Task: estimate the HSE06 result for AlZnNb4C2 in P-6m2.
Answer: formation energy -0.58 eV per atom

Q: What does HSE06 give for antiperovskite Sr3SnO in Pm-3m?
A: The formation energy is -1.58 eV per atom.

Task: estimate the PET-OMat-S (machine-learned potential) result for HfNbIn in I4mm.
Answer: formation energy -0.03 eV per atom

Q: What does MACE-MPA-0 (machine-learned potential) give for Ti4S5 in I4/m?
A: The formation energy is -1.34 eV per atom.